Calculated properties

| formula | symmetry | method | result |
|---|---|---|---|
| trigonal BaSrLi2Sb2 (barium strontium lithium antimonide) | P-3m1 | GGA-PBEsol | cell volume V (6 atoms) 172.9 Å³; volume per atom 28.82 Å³ |
| triclinic FeTiO3 (iron titanium oxide) | P-1 | r2SCAN+U | volume of the conventional unit cell (Z = 2) 106.2 Å³ |